Simulation summary

Gd$_{3}$CoNi (No. 12), 155Gd Mössbauer spectroscopy; DFT (r2SCAN); mean isomer shift against a source in SmPd3: 0.07 mm/s